DFT results

At the r2SCAN meta-GGA level, Ir<sub>2</sub>Rh<sub>6</sub>Ni (P-1, no. 2) shows a net magnetic moment μ of 0.27 μB per atom.
According to r²SCAN+rVV10, Sn<sub>2</sub>InSb (Pmmn, no. 59) has a net magnetic moment μ of 0.00 μB per atom.
At the r2SCAN meta-GGA level, RhNi<sub>4</sub>Ta (F-43m, no. 216) shows a net magnetic moment μ of 0.27 μB per atom.
At the r²SCAN+rVV10 level, TcU<sub>2</sub> (Fmmm, no. 69) shows a net magnetic moment μ of 0.00 μB per atom.